HSE06 gives a C–C defect pair (C_{Si}–C_{N}) in beta-Si3N4 (remark: C_Si(-4) can rearrange into a lower defect; some electrons of C_Si(-4) may be the host's own; C_Si(-4) may not be converged) a binding energy of the complex for n-type limit, EF = Ec (energy cost of separating the pair) of -0.72 eV.
r²SCAN with HSE06 band edges predicts that interstitial H in Zn2TiO4 [P4322] (in the growth that favours it most) has a ΔHf (EF = E_VBM + Eg/2) of 0.46 eV.
HSE06 predicts that Lu2NaCsTe4 [R-3m, no. 166] has a calculated Eg^dir of 2.66 eV and a calculated band gap with SOC of 1.54 eV.
r²SCAN+rVV10 predicts that Ba6Te3SeS2 [C2/m, no. 12] has an average Bader charge of Ba of 1.43 e, an average Bader charge of Te of -1.39 e, an average Bader charge of Se of -1.44 e and an average Bader charge of S of -1.48 e.
r²SCAN gives ordered In0.75Ga0.25Sb [I-42m, no. 121] (-1% uniaxial strain along [110]) an average transverse strain of 0.268 %.
r²SCAN gives ZnSr2AsN [P2_1/m, no. 11] a DOS effective mass md* of the conduction band of 2.3 m0, a conduction-band effective DOS at room temperature of 8.7e+19 per cm³, an energy of the next conduction band above the lowest one of 0.00 eV, a hole effective mass mh* of 0.29 m0, a density-of-states mass md* for holes of 0.64 m0 and a 300 K effective density of valence-band states NV of 1.3e+19 per cm³.
r²SCAN gives NbBa3NaO6 [R-3c, no. 167] a max. phonon frequency of 681 1/cm, an average phonon frequency of 258 1/cm, a Debye temperature from the mean phonon frequency of 495 K, a widest gap in the phonon density of states of 63 1/cm, a zero-point vibrational energy (ZPVE) of 48.0 meV atom⁻¹ and a constant-volume specific heat capacity at 298 K of 0.377 kJ/(kg K).
r²SCAN gives Ba3Rh4In2 [C2/m] a bulk modulus K of 60 GPa.
r²SCAN+rVV10 predicts that Ac2TeS2 [P-3m1] has an effective mass of electrons in the (001) plane of 0.57 m0 and an effective mass of electrons along the crystallographic c axis of 0.71 m0.
r²SCAN predicts that Hf2Sc2SrSb2S [I4/mmm, no. 139] has a bulk modulus K of 78 GPa.
r²SCAN predicts that Cu2Yb [Imma, no. 74] has an average Bader volume of Yb of 16.2 Å3 and an average Bader volume of Cu of 17.9 Å3.
r²SCAN predicts that the (114) surface of Cr5B3 [I4/mcm] (no spin) has a specific surface energy of 3.71 J/m^2.
PBEsol predicts that InNaFr2F6 [Fm-3m, no. 225] has an E_form of -2.72 eV/atom.
r²SCAN gives the (11-2) surface of AgSbAsO6 [C2/c] (ending in O over O and O, from the bulk band edges) an E_vac − E_VBM of 7.53 eV.
r²SCAN shifted to the HSE06 gap predicts that CeBaK2F8 [I-4m2, no. 119] has a direct absorption onset at α = 1 μm⁻¹ of 4.84 eV, a calculated energy difference ΔE (absorption onset minus band gap) of 0.05 eV, a direct absorption onset at α = 10 μm⁻¹ of 5.01 eV, a direct-transition absorption coefficient α(589 nm) of 0.00 per μm and an ideal PCE at 0.5 μm absorber thickness (direct transitions only) of 0.0 %.
r²SCAN gives the In5YSr4 (0 0 1) surface [P4/mmm, no. 123] (terminated by a half layer of Sr, with In beneath) a WF of 2.09 eV.
r²SCAN predicts that La3AuC [C2/m] has a number of electrons per f.u. not assigned to any atom of 0.03.
r²SCAN+rVV10 shifted to the HSE06 gap predicts that LaNaPo2 [R-3m, no. 166] has a calculated energy difference ΔE (absorption onset minus band gap) of 0.89 eV, a direct absorption onset at α = 10 μm⁻¹ of 2.63 eV, a direct-transition absorption coefficient α(589 nm) of 0.00 per μm and an ideal PCE at 0.5 μm absorber thickness (direct transitions only) of 6.3 %.
r²SCAN predicts that AcSr2TlS4 [P2/m, no. 10] has a r2SCAN gap without SOC of 1.17 eV.
PET-OMat-S (machine-learned potential) predicts that Ir7Rh [Fm-3m, no. 225] has an E_form of -0.01 eV/atom.
r²SCAN predicts that Sr3Al2ZrO9 [P-3m1] has a mean-field ordering temperature of 341 K, an asymptotic Curie temperature of 341 K and a bandwidth of the spin-wave dispersion of 516 meV.
r²SCAN gives Cl substituting for O in VOF2 [P21/c] (1 in 8) a total spin moment per cell of 9 Bohr magnetons and a maximum local spin moment of 1.451 Bohr magnetons.
r²SCAN gives AlZn2Pd3Zr3 [Amm2, no. 38] a hyperbolic spectral bandwidth Δ(ħω) of 0.00 eV and an average imaginary part of the interband relative permittivity (800–2500 nm) of 34.
r²SCAN+U predicts that GaScNiO4 [Imma, no. 74] (at 600 K) has a 100 × F_cubic/F_harmonic at classical thermal displacements of 24, a percentage share of four-phonon interactions in the scattering of heat-conducting phonons of 8 and a percentage contribution of tunneling to thermal conductivity of 5.